Task: estimate the GW (G0W0@HSE06) result for orthorhombic C4H6N2Te2Si [Pmmn] (under 1 GPa pressure).
Answer: computed energy band gap 5.0 eV

Q: What does r²SCAN give for cubic LaAg5 [F-43m]?
A: The computed energy band gap is 0.0 eV.

Task: estimate the PBE0 result for trigonal CaTa2O6 [P-3].
Answer: computed energy band gap 6.7 eV
As measured, CaTa2O6 (phase not stated) has a band gap of 4.0 eV.

Task: estimate the revPBE0 result for SrBr2 [Fm-3m] (on the lattice of BaBr2).
Answer: computed energy band gap 5.7 eV

Q: What does HSE06 give for Sr2PdAmO6 [P21/c]?
A: The computed energy band gap is 1.5 eV.

Task: estimate the OFR2 result for trigonal Ba2H2O2ClBr [P3m1].
Answer: computed energy band gap 4.6 eV

Q: What does HSE06 give for monoclinic RbPbMnBr5 [C2/c]?
A: The computed energy band gap is 4.0 eV.

Q: What does PBEsol give for rock-salt CdS?
A: The computed energy band gap is 0.1 eV.
In the lab, CdS (wurtzite, P63mc) shows a band gap of 2.5 eV (bulk).

Task: estimate the HSE06 result for Mn2Ge3O8 [C2/m].
Answer: computed energy band gap 3.3 eV

Q: What does HSE12s give for tetragonal Sr4ZnCdPb4O2S12 [P-4]?
A: The computed energy band gap is 2.1 eV.

Q: What does r²SCAN give for orthorhombic RhIrGe2 [Pmn21]?
A: The computed energy band gap is 0.0 eV.

Task: estimate the HSE06 result for triclinic Tl2ZnSnCl6 [P1].
Answer: computed energy band gap 3.8 eV